PBEsol run on TiPd3 (I4/mmm, no. 139) (remark: doubtful: it relaxed to a cell whose proportions differ from the given one's by over 8%) finished: unit-cell volume = 116.3 Å³, number of formula units Z = 2
PBEsol run on MgZn2O3 (P-3m1, no. 164) finished: unit-cell volume (6 atoms) = 57.55 Å³, volume per atom = 9.592 Å³
PBE+U run on SrV2F8 (C2/m) finished: unit-cell volume = 254.5 Å³, number of atoms in the cell = 22
PBEsol run on Ni7Cu (Fm-3m, no. 225) finished: unit-cell volume (Z = 4) = 335.2 Å³